1. CsTlZrF6 (space group P312): PET-MAD-S 1.6 (machine-learned potential) unit-cell volume (Z = 1) 211.5 Å³
2. CdPb6Se7 (space group I4/mmm): DFT-PBEsol cell volume 771.9 Å³, number of atoms in the cell 28
3. LuAuSn (space group F-43m): DFT-r2SCAN unit-cell volume 287.9 Å³, number of atoms in the cell 12
4. uvarovite garnet Cr2Ca3Si3O12: revPBE unit cell volume 1819 Å³, number of atoms in the cell 160
5. PdAsP (space group P-1): r2SCAN+rVV10 volume of the unit cell 109.0 Å³, number of formula units Z 2, volume per atom 18.16 Å³
6. Al2Hf (space group Fd-3m): DFT-r2SCAN unit-cell volume (Z = 8) 410.6 Å³
7. ordered Al0.5Ga1.5S2Se (space group Cm): r2SCAN-L volume of the conventional unit cell 493.5 Å³, number of atoms in the cell 20
8. SnSi2O6 (space group C2): DFT-r2SCAN unit cell volume (Z = 2) 252.1 Å³
9. AlAgTe2 (space group P3m1): PET-OMAD-S (machine-learned potential) unit cell volume (4 atoms) 104.9 Å³
10. Cu2Ni3Co3Nb4 (space group Pm): DFT-r2SCAN unit cell volume (12 atoms) 153.1 Å³, volume per atom 12.76 Å³
11. ordered In0.8Ga0.2As (space group I-4): r2SCAN+rVV10 conventional cell volume 537.8 Å³, number of atoms in the cell 20
12. ordered ZnS0.75Te0.25 (space group Amm2): DFT-PBEsol volume of the unit cell (16 atoms) 340.1 Å³
13. KInO2 (space group R-3m): DFT-r2SCAN unit cell volume (hexagonal axes) 173.8 Å³, number of formula units Z 3
14. CsHf2As3O12 (space group R-3c): DFT-r2SCAN volume of the conventional unit cell (hexagonal axes, Z = 6) 1754 Å³
15. FeMnBa2F8 (space group P2_1/m): PBE+U unit cell volume 397.0 Å³, number of formula units Z 2, volume per atom 16.54 Å³
16. NiPdGe2 (space group P2_1/m): DFT-HSE06 unit cell volume 117.0 Å³, number of atoms in the cell 8, volume per atom 14.62 Å³
17. VNi2Ga (space group Fm-3m): DFT-r2SCAN unit cell volume 189.5 Å³, number of atoms in the cell 16
18. AuIF6 (space group R-3): DFT-PBEsol cell volume (hexagonal axes) 505.8 Å³, number of atoms in the cell 24
19. AlIn3N4 (space group Pm): GFN1-xTB (tight binding) volume of the conventional unit cell 128.4 Å³, number of formula units Z 1
20. rocksalt HfN (space group Fm-3m): MS2 volume of the conventional unit cell (Z = 4) 90.86 Å³
21. HfNb3S6 (space group P6322): DFT-r2SCAN volume of the conventional unit cell 376.0 Å³, number of atoms in the cell 20, volume per atom 18.80 Å³
22. Mg2Y2O5 (space group R-3m): DFT-r2SCAN unit cell volume (hexagonal axes, 27 atoms) 343.7 Å³, volume per atom 12.73 Å³
23. ULi2F8 (space group I4/mmm): DFT-r2SCAN volume of the conventional unit cell (22 atoms) 269.9 Å³, volume per atom 12.27 Å³
24. Na4RaSb2 (space group R-3m): r2SCAN+rVV10 volume of the conventional unit cell (hexagonal axes) 674.7 Å³, number of atoms in the cell 21